Simulation summary

* amorphous B0.8Al0.2O1.5 on GaN: r2SCAN with hybrid band edges (remark: a learned potential made the glass; this method failed a lab check: barrier for electrons) electron tunneling barrier 4.45 eV
* Rb$_2$Mn(SO$_4$)F$_3$ (space group P2$_1$/c): r2SCAN+U electric field gradient (EFG) V$_{zz}$ at sulfur nuclei 3.40 ×10²¹ V/m², S quadrupolar asymmetry parameter η$_Q$ 0.76, absolute value of eQV_zz/h at the sulfur nucleus 5.70 MHz, highest zero-field quadrupole resonance frequency of the S nuclei 3.11 MHz
* K5Y2Si4O13F (space group P21/m), Zr on Y's site, site 2e at 0.83 0.25 0.61, in the growth that favours it most: r2SCAN with HSE06 band edges (remark: further charges may be stable) formation energy (E$_F$ = E$_g$/2) -0.39 eV
* InGaAs$_2$(100) [zincblende (110)] covered by TaNi$_3$(010): r2SCAN+rVV10 (remark: this method failed a lab check: work of separation) W$_{sep}$ 2.93 J/m^2